Formula	Symmetry	Functional	Remark	Result
Ag1 Ga1 S1 Se1	No. 9	DFT (r2SCAN)	without LO-TO splitting	highest-frequency Γ mode without LO–TO splitting 346 cm⁻¹
I6 K2 O18 Pt1	No. 148	r2SCAN shifted to the HSE06 gap	-	ordinary refractive index at 589 nm 2.12; index of refraction along c at a wavelength of 589 nm 2.17